Simulation summary

When cesium platinum telluride (Cs2PtTe2) (Immm, No. 71) is calculated with r2SCAN+rVV10, the volume is 37.6 A^3/atom. When calcium indium nitride (Ca3In2N4) (C2/c, No. 15) is calculated with r2SCAN (remark: without LO-TO splitting), the ω_max(Γ) is 629 1/cm. We ran PET-OMat, quasi-harmonic to first order (on a structure that the potential relaxed and DFT didn't) on ytterbium chromium nitride (YbCrN2) (R-3m, No. 166) and found that its direction-averaged linear CTE at 300 K (MLIP) is 6.4 10⁻⁶/K, its linear thermal expansivity α averaged over 300–1000 K with a machine-learned force field is 7.5 10⁻⁶/K, its Grüneisen γ (300 K, ML potential) is 1.34, its a-axis CTE at 300 K (MLIP) is 5.4 10⁻⁶/K, its linear thermal expansivity parallel to b at T = 300 K (machine-learned force field) is 5.4 10⁻⁶/K and its axial thermal expansivity (1/c)(dc/dT) at 300 K from an ML potential is 8.6 10⁻⁶/K. When HfTiN2 (P4/mmm) (1 + 1 superlattice) is calculated with PBEsol, the volume is 10.5 A^3/atom. We ran PBE on K2MgZrS4 (P2/m) and found that its crystallographic density Dx is 2.85 g/cm³, its formation energy ΔEcp relative to the most competing phases is 16 meV/atom and its cohesive energy is 4.18 eV atom⁻¹. When intermetallic Ti2WAl (Fm-3m, No. 225) (wavelength: 633, thickness: 10) is calculated with r2SCAN, the smallest principal plasma frequency ħω_p is 3.58 eV, the reflectance at 633 nm is 57 %, the localized surface plasmon resonance quality factor −ε1/ε2 at 633 nm is 0.00, the lightness index L* is 79, the CIELAB a* is 2 and the b* is 2. When titanium antimonide (TiSb2) (I4/mcm, No. 140) is calculated with PBEsol, the electronic density of states near the Fermi level (within about 0.4 eV) is 0.410 states/eV per atom. When Rb2Sb4O7 (P-1, No. 2) is calculated with r2SCAN, the crystallographic density Dx is 5.00 g/cm³, the formation energy ΔEcp relative to the most competing phases is 132 meV/atom and the cohesive energy is 3.86 eV atom⁻¹. We ran PW91 on B2 IrAl (Pm-3m, No. 221) (remark: doubtful) and found that its electronic density of states near the Fermi level (within about 0.2 eV) is 0.292 states/eV per atom. We ran Boltzmann equation in r2SCAN on Rh2O3 (R-3c) (temperature: 300) and found that its directionally averaged lattice contribution to the thermal conductivity at 300 K (DFT, r2SCAN) is 66.2 W m-1 K-1. When potassium tantalum oxide (KTaO2) (P6_3/mmc, No. 194) is calculated with HSE06, the computed band gap is 1.93 eV. When wurtzite ZnSe is calculated with PBEsol (remark: doubtful), the static dielectric constant κ is 10.0. When ZnSe (zincblende, F-43m) is measured, the static permittivity is 9.2.